DFT results

Within r2SCAN + spin-orbit coupling, electrons in CdBeS2 (space group P-4m2) is found to have a highest power factor over relaxation time (300 K) of 2.0 ×10¹⁰ W/(m K² s), a highest power factor over relaxation time (600 K) of 5.6 ×10¹⁰ W/(m K² s) and a highest power factor over relaxation time (900 K) of 10 ×10¹⁰ W/(m K² s).
N on Se's site in Ag2Ga2Se3S (space group C2) was studied in the study of a defect (r2SCAN, along one configuration coordinate), where its width of the defect's emission band at half its height, at 300 K equals 0.20 eV.
Y3GaTe2 (space group C2/m) (temperature: 300, grain: 20) was studied in r2SCAN, where its share of the heat-carrying phonons' scattering that is by four-phonon collisions at 300 K by the Boltzmann equation in r2SCAN equals 10.8 % and its free path beyond which half of the heat is carried at 300 K by the Boltzmann equation in r2SCAN equals 28.6 nm.
Within r2SCAN+rVV10, KCdPuTe3 (space group #63) is found to have a volume of 34.7 Å³ per atom.
Within r2SCAN, ScAuAg (space group I4mm) (-2% uniaxial strain along [110]) is found to have a lattice constant a of 3.503 Å, a lattice constant c of 8.896 Å, a density of 10.65 g/cm³, a mean distance to the nearest neighbour of 2.844 Å, a shortest distance from Au to its first shell of neighbours of 2.822 Å and a longest distance from Au to its first shell of neighbours of 3.051 Å.
H at an interstitial site in rhombohedral tungsten disulfide was studied in r2SCAN+rVV10 with HSE06 band edges, where its unpaired electrons (charge +1) equals 0.00, its unpaired electrons (charge 0) equals 1 and its unpaired electrons (charge -1) equals 0.00.
CsNa2Te2 (space group #11) was studied in r2SCAN+rVV10, where its states at Fermi level with spin-orbit coupling equals 0.06 per eV per atom.
Within r2SCAN, V2Ga5 (space group #127) is found to have a colour CIELAB (L*) of 80, a colour CIELAB (a*) of 0.00, a colour CIELAB (b*) of 4 and a colour CIELAB (C*) of 4.
ZnO–HfO2–SnO2–In2O3 glass (57 mol% ZnO, 18.3 mol% HfO2, 17.2 mol% SnO2, 7.5 mol% In2O3) was studied in r2SCAN (remark: a learned potential made the glass), where its static dielectric constant equals 16.137.
Within HSE06, Li3CoMn2O6 (space group #5) is found to have a calculated least direct gap of 2.73 eV.
C8H20Ga2O2 (space group #2) was studied in r2SCAN+rVV10, where its energy of formation equals -0.23 eV per atom.
Ni2Cu4Al9 (space group #164) (pressure: 15 GPa) was studied in PBEsol, where its volume equals 12.9 Å³ per atom.
Within r2SCAN with HSE06 band edges, the Pt vacancy in PtP2O6 (space group #53) (in the growth regime where the defect forms most readily) (remark: further charges may be stable) is found to have a formation energy with Fermi level in mid gap of 0.64 eV.
the CuAu-I-type MnIr (1 0 0) surface (terminated by Mn over Ir) was studied in r2SCAN, where its work function equals 3.78 eV.
Y2HfPt4Ga3 (space group P-4m2) was studied in r2SCAN, where its resistivity times mean free path along worst axis equals 41.2 ×10⁻¹⁶ Ω m².
HfO2–Al2O3–Sc2O3 glass (54 mol% HfO2, 24.1 mol% Al2O3, 21.9 mol% Sc2O3) was studied in r2SCAN+rVV10 (remark: a learned potential made the glass), where its electronic dielectric constant equals 3.91 and its static dielectric constant equals 16.1.
FeCuP (space group P4/nmm) was studied in r2SCAN, where its plasma frequency equals 1.90 eV, its rms Fermi velocity equals 2.86 ×10⁵ m/s, its resistivity times mean free path equals 43.2 ×10⁻¹⁶ Ω m², its lowest plasma frequency equals 1.26 eV, its highest plasma frequency equals 2.14 eV and its resistivity times mean free path along best axis equals 34.7 ×10⁻¹⁶ Ω m².
Within r2SCAN, La2MgNi9 (space group R3m) is found to have a resistivity times mean free path along worst axis of 24.6 ×10⁻¹⁶ Ω m² and a spin polarisation of current of -23 %.
Sr3Sc2O5Se (space group #123) was studied in r2SCAN + spin-orbit coupling, where its valence spin splitting equals 0.00 meV, its valence spin splitting coefficient α equals 0.00 eV Å, its conduction spin splitting equals 0.00 meV and its conduction spin splitting coefficient α equals 0.00 eV Å.
Within r2SCAN+rVV10, Ra2MgCl6 (space group #14) (at a temperature of 300 K) is found to have a cubic forces at classical thermal displacements percent of harmonic of 21, a four phonon percent of heat carrying phonons scattering of 17 and a tunnelling percent of conductivity of 40.
Rb3Pb4F12 (space group #204) was studied in r2SCAN, where its mean Bader charge (Rb) equals 0.91 e, its mean Bader charge (Pb) equals 1.69 e and its mean Bader charge (F) equals -0.79 e.
Within r2SCAN+rVV10, GeSeS (space group #25) is found to have a mean electron mass of 0.29 electron masses.
Within r2SCAN, KZn2(BO3)Cl2 (space group #155) is found to have an elastic constant (C11) of 95.8 GPa, an elastic constant (C12) of 38.4 GPa, an elastic constant (C13) of 19.5 GPa, an elastic constant (C33) of 28.4 GPa, an elastic constant (C44) of 7.0 GPa and an elastic constant (C14) of 3.2 GPa.
SrLa3Ir8 (space group R3m) was studied in r2SCAN, where its absorption of a small sphere in water (400 to 700 nm) equals 14 μm²/μm³ and its absorption of a small sphere in water (700 to 1350 nm) equals 2.5 μm²/μm³.